Computed values

B2CoFe2Ni [Fmm2]; MACE-MPA-0 (machine-learned potential); unit cell volume (24 atoms): 213.8 Å³; volume per atom: 8.907 Å³
Cd3Pt3Sc2Zr [Amm2]; DFT (PBEsol); unit cell volume (18 atoms): 336.7 Å³